Calculated properties

BaSrAuAs (barium strontium gold arsenide) [#216]; r²SCAN; cell volume (Z = 4): 476.1 Å³; volume per atom: 29.76 Å³
Fe2CoPd [P4/mmm]; GGA-PBE; cell volume (Z = 1): 50.77 Å³
aluminum arsenide (AlAs); GFN1-xTB (tight binding); cell volume: 173.5 Å³; number of formula units Z: 4
Cs7Ag4 intermetallic [#143]; r²SCAN; cell volume: 2465 Å³; number of formula units Z: 3
PtMoTe4 (platinum molybdenum telluride) [#10]; rev-vdW-DF2; cell volume: 154.9 Å³; number of atoms in the cell: 6
Hf2SiGe3 [#5]; GGA-PBEsol; cell volume (12 atoms): 202.9 Å³
phosphorus trichloride (PCl3) [#2]; r²SCAN+D3(BJ); cell volume (8 atoms): 222.7 Å³
lithium borocarbide (LiBC) [#187]; GGA-PBEsol; cell volume: 22.78 Å³; number of atoms in the cell: 3; volume per atom: 7.593 Å³
Ga4NAs2P [#160]; MS-B86bl; cell volume (hexagonal axes): 470.1 Å³; number of formula units Z: 3
thallium fluoride (TlF) [#198]; r²SCAN+rVV10; cell volume (Z = 4): 163.0 Å³
HfTiWSi6 (hafnium titanium tungsten silicide) [#3]; r²SCAN; cell volume: 129.4 Å³; number of formula units Z: 1
TiWCrC3 (titanium tungsten chromium carbide) [#156]; N12; cell volume (Z = 1): 55.84 Å³
La4YTi4N10 (lanthanum yttrium titanium nitride) [#139]; HSE; cell volume: 532.0 Å³; number of atoms in the cell: 38
BaLaCuTe3 (barium lanthanum copper telluride) [#62]; r²SCAN+rVV10; cell volume: 795.8 Å³; number of atoms in the cell: 24
ZrPdSi3 (zirconium palladium silicide) [#10]; HSE; cell volume (10 atoms): 163.5 Å³; volume per atom: 16.35 Å³
VMn4Co10Ga5 [R-3m]; r²SCAN; cell volume (hexagonal axes, Z = 3): 697.8 Å³
cobalt monosilicide (CoSi) [#216]; GGA-PBEsol; cell volume (Z = 4): 127.0 Å³
TiZrV2Si2 [I4mm]; MACE-MPA-0 (machine-learned potential); cell volume (12 atoms): 185.2 Å³; volume per atom: 15.43 Å³
MnH2BO3(OH) [P21]; GGA-PBE; cell volume: 192.2 Å³; number of formula units Z: 2; volume per atom: 10.68 Å³
CoRh3S8 (cobalt rhodium sulfide) [#166]; rVV10; cell volume (hexagonal axes): 657.8 Å³; number of formula units Z: 3
TiNbGe2As2 [#99]; LDA; cell volume (Z = 1): 97.32 Å³
Sc5Co4Ga intermetallic [#123]; GGA-PBEsol; cell volume: 152.8 Å³; number of formula units Z: 1
Pt9AuAs2Se6 [#1]; GGA-PBEsol; cell volume: 332.1 Å³; number of atoms in the cell: 18; volume per atom: 18.45 Å³
corundum-type rhodium(III) oxide; r²SCAN+rVV10; cell volume (hexagonal axes, Z = 6): 314.7 Å³